At the r2SCAN meta-GGA level, Mn$_3$Ru$_3$ZnP$_4$ in P-6m2 shows an electron occupation of the 3d subshell per manganese atom of 5.7, an occupied Mn 3d band center relative to the Fermi level of -2.82 eV, an electron occupation of the 4d subshell per ruthenium atom of 7.4, an occupied Ru 4d band center relative to the Fermi level of -3.19 eV, an electron occupation of the 3d subshell per zinc atom of 10 and an occupied Zn 3d band center relative to the Fermi level of -7.91 eV. According to r²SCAN+rVV10, amorphous Ge$_{0.32}$Sb$_{0.34}$Te$_{0.34}$ (remark: a learned potential made the glass; this method failed its lab check; its conductivities tend to be low) has an Allen–Feldman thermal conductivity κ$_{AF}$ at room temperature of 0.158 W m⁻¹ K⁻¹ and a 300 K thermal diffusivity of 0.123 mm²/s.